## LuAlO3 perovskite
derived from HSE06, and from the study of self-trapping (r²SCAN, with the carrier's self-interaction removed), with any spin-orbit correction results
calculated band gap, with any spin-orbit shift, less the depth of the self-trapped hole's level: 6.28 eV